Simulation summary

| formula | space group | case | method | maximum PF/τ at room temperature with a Seebeck coefficient of at least 100 μV/K in magnitude [×10¹⁰ W/(m K² s)] | maximum PF/τ at 600 K with a Seebeck coefficient of at least 100 μV/K in magnitude [×10¹⁰ W/(m K² s)] |
|---|---|---|---|---|---|
| CdGa₄As₄S | R3m, no. 160 | electrons in the conduction band | r2SCAN + SOC | 0.95 | 2.6 |